Computed values

monoclinic LiCdCl3 (space group P21/m) by r2SCAN+rVV10 shifted to the HSE06 gap -> refractive index at long wavelengths 1.79, electronic permittivity 3.20, refractive index at 589 nm 1.82, birefringence at long wavelengths 0.029, birefringence at 589 nm 0.032, Abbe number 40
rhombohedral Zr3TiNb3N8 (space group R-3m) by r²SCAN -> states at the Fermi level 0.42 per eV per atom
trigonal ordered LiI0.5Br0.5 (space group P3m1) by r2SCAN+rVV10 -> electron density of states mass 0.40 m_e, effective density of conduction states at 300 K 6.4e+18 per cm³, distance to the next conduction band 1.73 eV, hole mass 1.6 m_e, hole density of states mass 4.0 m_e, effective density of valence states at 300 K 2e+20 per cm³
trigonal ZrSn2S3Se3 (space group P3m1), uniaxial strain ε = +0.75% along [11-20] by evGW0@r2SCAN -> calculated band gap 1.44 eV
tetragonal Sr2Ir4GaSn3 (space group P-4m2) by r²SCAN -> states at the Fermi level 0.42 per eV per atom
CrTi3S6 (space group P-31c) by r²SCAN -> elastic constant (C11) 160 GPa, elastic constant (C12) 33.4 GPa, elastic constant (C13) 27.7 GPa, elastic constant (C33) 101 GPa, elastic constant (C44) 51.2 GPa, elastic constant (C15) 4.1 GPa
tetragonal MnPd5Ge (space group P4/mmm) by r²SCAN -> electrons per atom (filled shells, Mn 3d) 5.4, band centre from the Fermi level (filled shells, Mn 3d) -2.89 eV, electrons per atom (filled shells, Pd 4d) 9.4, band centre from the Fermi level (filled shells, Pd 4d) -2.73 eV, electrons per atom (filled shells, Ge 4s) 1.4, band centre from the Fermi level (filled shells, Ge 4s) -9.39 eV
Mn2Pd5Pt5 (space group C2/m) by r²SCAN -> largest spin moment within a sphere 4.09 μB
Tl2CePuSe4 (space group P2/m) by HSE06 -> calculated band gap 1.94 eV
orthorhombic Ag5SbSe4 (space group Cmc21) by r²SCAN -> energy above hull 0.0 meV/atom, cohesive energy 2.88 eV/atom, density 6.87 g/cm³, formation energy with spin-orbit coupling -0.172 eV/atom
trigonal Ba3Mn2PuO9 (space group P-3m1) by r2SCAN+U -> states at the Fermi level per eV per atom of its element (Ba 5d) 0.001, states at the Fermi level per eV per atom of its element (Mn 3d) 0.055, states at the Fermi level per eV per atom of its element (Pu 6d) 0.006, states at the Fermi level per eV per atom of its element (Pu 5f) 0.097, states at the Fermi level per eV per atom of its element (O 2p) 0.018
rhombohedral CaSn(H2PO2)6 (space group R-3) by r2SCAN+rVV10 -> elastic constant (C15) 2.8 GPa
Rb2KNaPb4 (space group Cmcm) by r²SCAN -> electrons per atom (filled shells, Rb 4p) 6.0, band centre from the valence band top (filled shells, Rb 4p) -12.96 eV, electrons per atom (filled shells, K 3p) 6.0, band centre from the valence band top (filled shells, K 3p) -15.87 eV, electrons per atom (filled shells, Pb 6s) 1.7, band centre from the valence band top (filled shells, Pb 6s) -8.09 eV
KNaEuTaO5 (space group P4/nmm) by r²SCAN -> gap slope with pressure 12.8 meV/GPa, calculated gap slope with log volume -1.04 eV, calculated least direct gap slope with log volume -0.85 eV, log moment slope with log volume 0.08, hydrostatic bulk modulus 81.7 GPa
Pm-3m SrZrO3(110) on F-43m InP(110) by r2SCAN+rVV10 with HSE06 band edges -> valence offset (film less substrate) -2.85 eV, conduction offset (film less substrate) 0.61 eV
monoclinic BiPaS4 (space group P2/m) by r2SCAN+rVV10 -> energy above hull 38 meV/atom, cohesive energy 4.81 eV/atom, density 5.75 g/cm³, formation energy with spin-orbit coupling -1.138 eV/atom